Simulation summary

orthorhombic Re2TaC2 [Cmcm] by DFT (r2SCAN) => net magnetization 0.00 Bohr magnetons per atom
3C-SiC [F-43m] by DFT-PBE => hole effective mass (harmonic mean over directions) 0.492 m0; vs experiment: hole mass = 0.45 m_e (3C)
Li2PdCuH [P4/mmm] by DFT (r2SCAN) => formation energy from the elements -0.25 eV atom⁻¹
tetragonal calcium silicon nitride [I-42d] by DFT (r2SCAN) => ρ 3.33 g/cm³, energy of cohesion 5.51 eV atom⁻¹